{"formula": "a-Si0.8Nb0.2O2.1 on Si", "xc": "dielectric-dependent PBE0", "remark": "a learned potential made the glass; this method failed its lab check", "computed electronic band gap of the insulating layer [eV]": 7.525}
{"formula": "a-Sn0.6Ta0.4O2.2 on GaN", "xc": "dielectric-dependent PBE0", "remark": "a learned potential made the glass", "computed electronic band gap of the insulating layer [eV]": 4.433}
{"formula": "a-Ti0.7Zn0.3O1.24N0.31 on GaN", "xc": "dielectric-dependent PBE0", "remark": "a learned potential made the glass", "computed electronic band gap of the insulating layer [eV]": 3.587}
{"formula": "a-Hf0.7Lu0.3O1.85 on monolayer MoSe2", "xc": "dielectric-dependent PBE0", "remark": "a learned potential made the glass; this method failed its lab check", "computed electronic band gap of the insulating layer [eV]": 6.101}
{"formula": "a-Al0.7Ta0.3O1.31N0.33 on GaN", "xc": "dielectric-dependent PBE0", "remark": "a learned potential made the glass", "computed electronic band gap of the insulating layer [eV]": 5.427}
{"formula": "a-Si0.9Hf0.1O2 on monolayer MoTe2", "xc": "dielectric-dependent PBE0", "remark": "a learned potential made the glass; this method failed its lab check", "computed electronic band gap of the insulating layer [eV]": 9.132}
{"formula": "a-Hf0.8Zr0.2O1.22N0.52 on Ge", "xc": "dielectric-dependent PBE0", "remark": "a learned potential made the glass; this method failed its lab check", "computed electronic band gap of the insulating layer [eV]": 4.320}
{"formula": "a-Al0.8La0.2O1.5 on Ge", "xc": "dielectric-dependent PBE0", "remark": "a learned potential made the glass; this method failed its lab check", "computed electronic band gap of the insulating layer [eV]": 6.725}